Q: What does r2SCAN+rVV10 give for trigonal K3C4S [P3m1, trigonal]?
A: The unit cell volume is 388.6 Å³ and the number of atoms in the cell is 16.

Task: estimate the r2SCAN+rVV10 result for defect pyrochlore Ru4Pb4O13.
Answer: volume of the conventional unit cell (84 atoms) 1078 Å³ and volume per atom 12.83 Å³

Task: estimate the PBEsol result for monoclinic GaCd2AgS4 [Pm, monoclinic].
Answer: cell volume V (8 atoms) 185.5 Å³

Task: estimate the MACE-MPA-0 (machine-learned potential) result for NiCuIn [I4mm].
Answer: unit cell volume 86.89 Å³, number of formula units Z 2 and volume per atom 14.48 Å³

Task: estimate the optB86b-vdW result for orthorhombic germanium monoselenide (GeSe) [Cmcm, orthorhombic].
Answer: volume of the conventional unit cell 182.5 Å³ and number of atoms in the cell 8

Task: estimate the HSE06 result for tetragonal GaAuSe2 [I-42d, tetragonal].
Answer: unit cell volume 393.4 Å³ and number of formula units Z 4

Task: estimate the PET-OMAD-S (machine-learned potential) result for hexagonal InTaTiC [P-6m2, hexagonal].
Answer: volume of the conventional unit cell 119.3 Å³ and number of atoms in the cell 8

Q: What does HSE06 give for tetragonal CuIrZn4 [I4/mmm, tetragonal]?
A: The cell volume V is 200.6 Å³, the number of atoms in the cell is 12 and the volume per atom is 16.71 Å³.

Task: estimate the r2SCAN+rVV10 result for rhombohedral Al5BN6 [R3, rhombohedral].
Answer: volume of the unit cell (hexagonal axes, Z = 3) 343.4 Å³ and volume per atom 9.538 Å³

Task: estimate the r2SCAN result for alpha-MoB2 [P6/mmm].
Answer: conventional cell volume (Z = 1) 26.28 Å³

Task: estimate the MACE-MPA-0 (machine-learned potential) result for monoclinic AlMnAg2S4 [C2, monoclinic].
Answer: unit cell volume (16 atoms) 349.2 Å³

Task: estimate the r2SCAN+rVV10 result for cubic SnPt [Pm-3m, cubic].
Answer: cell volume V (Z = 1) 36.88 Å³

Q: What does BEEF-vdW give for trigonal SiP4Se7 [P-3m1, trigonal]?
A: The unit-cell volume is 265.3 Å³ and the number of atoms in the cell is 12.

Q: What does r2SCANh give for Zn15BeTa8N24 [P1]?
A: The unit-cell volume is 594.2 Å³ and the number of formula units Z is 1.

Task: estimate the r2SCAN+rVV10 result for orthorhombic GeSiO4 [Cmmm, orthorhombic].
Answer: conventional cell volume 102.6 Å³ and number of atoms in the cell 12

Q: What does PBE give for rhombohedral Hg2STe [R-3m, rhombohedral]?
A: The unit cell volume (hexagonal axes) is 304.1 Å³ and the number of formula units Z is 3.

Task: estimate the HSE06 result for BaV2O6 [C222].
Answer: conventional cell volume 859.1 Å³ and number of formula units Z 6

Q: What does LDA give for vacancy-ordered double perovskite rubidium hexachlorotellurate?
A: The cell volume V (36 atoms) is 973.9 Å³.

Q: What does rev-vdW-DF2 give for rhombohedral AlPSe3 [R-3, rhombohedral]?
A: The unit cell volume (hexagonal axes, 30 atoms) is 675.5 Å³.

Task: estimate the PBEsol result for tetragonal SnCs2ClBr5 [I4mm, tetragonal].
Answer: unit cell volume 620.5 Å³ and number of formula units Z 2

Q: What does r2SCAN give for rhombohedral Nb7C6 [R-3, rhombohedral]?
A: The unit-cell volume (hexagonal axes) is 472.3 Å³ and the number of formula units Z is 3.

Q: What does PET-OMAD-S (machine-learned potential) give for cubic GaAgPtLi [F-43m, cubic]?
A: The unit cell volume is 235.9 Å³ and the number of atoms in the cell is 16.

Q: What does PBE give for hexagonal Zn2Li [P6/mmm, hexagonal]?
A: The cell volume (3 atoms) is 45.62 Å³.

Q: What does PBEsol give for orthorhombic IrY3 [Cmcm, orthorhombic]?
A: The unit-cell volume (16 atoms) is 415.0 Å³.